{"compound": "AgGaP2S6", "space_group": "P-31c", "method": "r2SCAN+rVV10", "exfoliation energy normalised by in-plane area [meV/Å^2]": 16.6}
{"compound": "TiTaSe", "space_group": "P4/nmm, #129", "method": "r2SCAN+D4", "exfoliation energy normalised by in-plane area [meV/Å^2]": 23.7}
{"compound": "1T-NbTe2", "space_group": "P-3m1", "method": "r2SCAN+rVV10", "exfoliation energy normalised by in-plane area [meV/Å^2]": 24.3, "non-dispersion part of the exfoliation energy [meV/Å^2]": 5.93}
{"compound": "TaBSe", "space_group": "R-3m, #166", "method": "optB86b-vdW", "exfoliation energy normalised by in-plane area [meV/Å^2]": 26.6}
{"compound": "Mn2NbS6", "space_group": "C2/m, #12", "method": "r2SCAN+rVV10", "exfoliation energy normalised by in-plane area [meV/Å^2]": 21.5}
{"compound": "Ba2PdSi", "space_group": "R3m, #160", "method": "r2SCAN+rVV10", "exfoliation energy normalised by in-plane area [meV/Å^2]": 32.3, "exfoliation energy [meV/atom]": 136, "work function W of the 2D sheet [eV]": 2.64, "layer thickness between outermost atomic planes [Å]": 4.02, "layer strain upon isolation from the bulk [%]": 1.9}
{"compound": "Hf18Te17", "space_group": "P4mm, #99", "method": "r2SCAN+D3", "exfoliation energy normalised by in-plane area [meV/Å^2]": 32.8, "non-dispersion part of the exfoliation energy [meV/Å^2]": 7.2}
{"compound": "BiTeSe4", "space_group": "P2/m, #10", "method": "r2SCAN+rVV10", "exfoliation energy normalised by in-plane area [meV/Å^2]": 22.5, "non-dispersion part of the exfoliation energy [meV/Å^2]": 7.54}
{"compound": "PdSe2", "space_group": "Pbca, #61", "method": "r2SCAN+rVV10", "exfoliation energy normalised by in-plane area [meV/Å^2]": 26.4, "exfoliation energy [meV/atom]": 150, "single-layer ionization energy (IE) [eV]": 5.61, "χ (monolayer) [eV]": 4.00}
{"compound": "PtTe2", "space_group": "P-3m1", "system": "orbitals: Pt Te", "method": "r2SCAN+D4", "exfoliation energy normalised by in-plane area [meV/Å^2]": 23.2, "Pt s-projected share of the highest occupied states of the isolated monolayer [%]": 0.00, "Pt d-projected weight of the highest occupied states in a free-standing layer [%]": 0.00, "Te s-projected share of the highest occupied states of the isolated monolayer [%]": 0.00, "relative Te-p weight at the valence band edge of the isolated layer [%]": 97, "Pt s-orbital character of the CBM in the freestanding monolayer [%]": 1}
{"compound": "Ni(ClO4)2", "space_group": "R-3, #148", "method": "r2SCAN+U+rVV10", "exfoliation energy normalised by in-plane area [meV/Å^2]": 12.13}
{"compound": "BaVP", "space_group": "P4/nmm, #129", "method": "r2SCAN+rVV10", "exfoliation energy normalised by in-plane area [meV/Å^2]": 54.6, "exfoliation energy [meV/atom]": 137, "density of states D(E_F) of the free-standing layer [per eV per atom]": 0.98, "work function W of the 2D sheet [eV]": 3.11, "layer thickness between outermost atomic planes [Å]": 6.17}
{"compound": "Gd2SBr2", "space_group": "R-3m, #166", "method": "r2SCAN+rVV10", "exfoliation energy normalised by in-plane area [meV/Å^2]": 14.5}
{"compound": "Ga2S3", "space_group": "C2/m, #12", "method": "r2SCAN+rVV10", "exfoliation energy normalised by in-plane area [meV/Å^2]": 14.1, "exfoliation energy [meV/atom]": 35, "interlayer binding energy for an energetically more favourable stacking [meV/Å^2]": 15.7, "single-layer ionization energy (IE) [eV]": 6.13}
{"compound": "HgTcBr4", "space_group": "P-1, #2", "method": "r2SCAN+rVV10", "exfoliation energy normalised by in-plane area [meV/Å^2]": 11.3, "exfoliation energy [meV/atom]": 50, "interlayer binding energy for an energetically more favourable stacking [meV/Å^2]": 13.6}
{"compound": "CmBr3", "space_group": "Cmcm, #63", "method": "r2SCAN+rVV10", "exfoliation energy normalised by in-plane area [meV/Å^2]": 15.4, "exfoliation energy [meV/atom]": 71, "single-layer ionization energy (IE) [eV]": 7.16}
{"compound": "Ca2Ga2O2Se3", "space_group": "P-3m1, #164", "method": "r2SCAN+rVV10", "exfoliation energy normalised by in-plane area [meV/Å^2]": 15.4, "exfoliation energy [meV/atom]": 22, "single-layer ionization energy (IE) [eV]": 4.08, "χ (monolayer) [eV]": 3.61, "layer thickness between outermost atomic planes [Å]": 11.49}
{"compound": "Cs8PaO6", "space_group": "R-3, #148", "method": "r2SCAN+rVV10", "exfoliation energy normalised by in-plane area [meV/Å^2]": 15.4, "exfoliation energy [meV/atom]": 46, "density of states D(E_F) of the free-standing layer [per eV per atom]": 0.25, "work function W of the 2D sheet [eV]": 2.44, "layer thickness between outermost atomic planes [Å]": 5.95}
{"compound": "BaSn2As2", "space_group": "R-3m, #166", "method": "rev-vdW-DF2", "exfoliation energy normalised by in-plane area [meV/Å^2]": 36.2}
{"compound": "RhBi3Te", "space_group": "P21/m, #11", "method": "r2SCAN+rVV10", "exfoliation energy normalised by in-plane area [meV/Å^2]": 36.2, "exfoliation energy [meV/atom]": 127, "density of states D(E_F) of the free-standing layer [per eV per atom]": 0.40, "work function W of the 2D sheet [eV]": 4.24, "layer thickness between outermost atomic planes [Å]": 6.25}
{"compound": "Na2ZrBr6", "space_group": "P-31m, #162", "method": "r2SCAN+rVV10", "exfoliation energy normalised by in-plane area [meV/Å^2]": 9.8, "exfoliation energy [meV/atom]": 47, "interlayer binding energy for an energetically more favourable stacking [meV/Å^2]": 10.4, "single-layer ionization energy (IE) [eV]": 7.78}
{"compound": "V(CN2)F", "space_group": "Cmcm, #63", "method": "r2SCAN+rVV10", "exfoliation energy normalised by in-plane area [meV/Å^2]": 39.8, "exfoliation energy [meV/atom]": 89, "single-layer ionization energy (IE) [eV]": 6.02, "χ (monolayer) [eV]": 5.29}
{"compound": "TiV2Te6", "space_group": "P-1, #2", "method": "r2SCAN+rVV10", "exfoliation energy normalised by in-plane area [meV/Å^2]": 20.9, "exfoliation energy [meV/atom]": 82, "interlayer binding energy for an energetically more favourable stacking [meV/Å^2]": 21.8, "density of states D(E_F) of the free-standing layer [per eV per atom]": 0.33, "work function W of the 2D sheet [eV]": 5.09}
{"compound": "Sr3ZnAl", "space_group": "Cmcm, #63", "method": "r2SCAN+rVV10", "exfoliation energy normalised by in-plane area [meV/Å^2]": 49.1, "exfoliation energy [meV/atom]": 155, "density of states D(E_F) of the free-standing layer [per eV per atom]": 0.59, "work function W of the 2D sheet [eV]": 2.81, "net magnetic moment of the monolayer [μB per formula unit]": 0.57}